crystal  symmetry  functional  remark  result
triclinic PtNb₅  P1̄  SevenNet-0 (machine-learned potential)  -  volume of the unit cell (6 atoms) 107.0 Å³
monoclinic MnLiOF₂  C2/c  PBE+U  -  volume of the unit cell (Z = 8) 452.0 Å³
trigonal CdZn₂Mg₃S₃Se₃  P31m  r²SCAN+D4  -  volume of the unit cell 281.3 Å³; number of formula units Z 1
ZrPdAl2  Cmcm  DFT (r2SCAN)  -  volume of the unit cell (Z = 4) 272.6 Å³
tetragonal AlAu₅  P4/mmm  PET-OMat-S (machine-learned potential)  -  volume of the unit cell 105.7 Å³; number of formula units Z 1
rhombohedral Pb₂SSe  R3̄m  rSCAN  -  volume of the unit cell (hexagonal axes) 333.2 Å³; number of formula units Z 3
trigonal Mo₃NbS₂Se₆  P3m1  rVV10  -  volume of the unit cell (Z = 1) 251.6 Å³; volume per atom 20.97 Å³
tetragonal zirconium(IV) oxide  -  rigid-ion Morse (force field)  doubtful  volume of the unit cell (6 atoms) 66.05 Å³
tetragonal FeNiKAs₂  I4̄m2  MACE-MPA-0 (machine-learned potential)  -  volume of the unit cell (10 atoms) 198.8 Å³
orthorhombic AgCoSiGe  Pmc2₁  PET-OMat-S (machine-learned potential)  -  volume of the unit cell 121.7 Å³; number of atoms in the cell 8
La2FeGaC  P4/mmm  r²SCAN+rVV10  -  volume of the unit cell (Z = 1) 107.3 Å³
cubic Cu₄NiTa  F4̄3m  DFT (PBEsol)  -  volume of the unit cell 291.7 Å³; number of formula units Z 4
Mg3BiClI2  Pm  DFT (r2SCAN)  -  volume of the unit cell (Z = 1) 260.7 Å³
LiAl5Sb5I  Pmn21  r²SCAN+rVV10  -  volume of the unit cell 711.1 Å³; number of atoms in the cell 24
rhombohedral SnSc₂CaO₆  R3  SevenNet-0 (machine-learned potential)  -  volume of the unit cell (hexagonal axes) 384.3 Å³; number of formula units Z 3
orthorhombic WGe₅C₆  C222  GFN1-xTB (tight binding)  -  volume of the unit cell 309.6 Å³; number of atoms in the cell 24